{"formula": "Cd6Te5Se", "sg": "Cm", "xc": "MACE-MPA-0 (machine-learned potential)", "unit cell volume [Å³]": 855.1, "number of formula units Z": 2}